Computed values

crystal	symmetry	theory	result
monoclinic La6AsP3S2	C2/m	r2SCAN+rVV10	As 4p-band center vs. E_F (occupied states) -2.29 eV; P 3p orbital occupancy per atom 3.8; P 3p-band center vs. E_F (occupied states) -2.47 eV; S 3p orbital occupancy per atom 4.6; S 3p-band center vs. E_F (occupied states) -4.26 eV
monoclinic Cu2GeTe3	Cc	r2SCAN+rVV10	Te 5s-band center vs. E_F (occupied states) -12.04 eV; Te 5p orbital occupancy per atom 4.4; Te 5p-band center vs. E_F (occupied states) -3.66 eV
monoclinic NpNiCsSe3	P21/m	r2SCAN+rVV10	Np 5f-band center vs. E_F (occupied states) -0.75 eV; Se 4p orbital occupancy per atom 4.7; Se 4p-band center vs. E_F (occupied states) -2.84 eV
monoclinic UNa2Rb3S6	C2/m	r2SCAN+rVV10	S 3p-band center vs. E_F (occupied states) -1.28 eV
monoclinic PaCuKSe4	P21/m	r2SCAN+rVV10	Pa 5f-band center vs. E_F (occupied states) -1.79 eV; Se 4p orbital occupancy per atom 4.5; Se 4p-band center vs. E_F (occupied states) -3.06 eV
orthorhombic UAuFrSe3	Cmcm	r2SCAN+rVV10	Se 4p-band center vs. E_F (occupied states) -3.03 eV
monoclinic Al2Sr2Ge2P	C2/m	r2SCAN	P 3p-band center vs. E_F (occupied states) -2.51 eV
BaInGe2S6	C2/c	r2SCAN+rVV10	Ge 4s-band center vs. E_F (occupied states) -10.53 eV; Ge 4p orbital occupancy per atom 2.1; S 3p orbital occupancy per atom 4.7; S 3p-band center vs. E_F (occupied states) -3.82 eV
tetragonal SnZr2GeTe2	P-4m2	r2SCAN	Ge 4s-band center vs. E_F (occupied states) -8.86 eV; Ge 4p orbital occupancy per atom 2.9; Ge 4p-band center vs. E_F (occupied states) -3.39 eV; Te 5s orbital occupancy per atom 1.7; Te 5s-band center vs. E_F (occupied states) -12.20 eV; Te 5p orbital occupancy per atom 4.3
trigonal La2PBr2	P-3m1	r2SCAN+rVV10	Br 4p-band center vs. E_F (occupied states) -4.67 eV
monoclinic Y10Ge3Se7	C2/m	r2SCAN	Se 4p-band center vs. E_F (occupied states) -4.93 eV
rhombohedral La8P3Te4S	R-3m	r2SCAN+rVV10	Te 5s-band center vs. E_F (occupied states) -11.81 eV; Te 5p orbital occupancy per atom 4.4; Te 5p-band center vs. E_F (occupied states) -3.50 eV; S 3p orbital occupancy per atom 4.5; S 3p-band center vs. E_F (occupied states) -4.53 eV
monoclinic Sn2Ba2Sb2As	C2/m	r2SCAN+rVV10	As 4p-band center vs. E_F (occupied states) -1.79 eV
monoclinic AgTlSbTe3	P21/m	r2SCAN+rVV10	Sb 5s-band center vs. E_F (occupied states) -8.89 eV; Sb 5p orbital occupancy per atom 2.8; Te 5s orbital occupancy per atom 1.8; Te 5s-band center vs. E_F (occupied states) -10.78 eV; Te 5p orbital occupancy per atom 4.3; Te 5p-band center vs. E_F (occupied states) -2.17 eV
GaTi4S8	F-43m	r2SCAN	S 3p-band center vs. E_F (occupied states) -3.80 eV
monoclinic Tl2Cs2Sb	C2/c	r2SCAN+rVV10	Sb 5s-band center vs. E_F (occupied states) -8.71 eV; Sb 5p orbital occupancy per atom 3.8; Sb 5p-band center vs. E_F (occupied states) -1.95 eV